DFT results

Compound, Space group, Method, Result
Ir₂Rh, #71, r2SCAN+SOC, volume of the unit cell (Z = 2) 84.27 Å³
MgHgTe₂, #160, r2SCAN+rVV10, cell volume (hexagonal axes) 408.5 Å³; number of formula units Z 3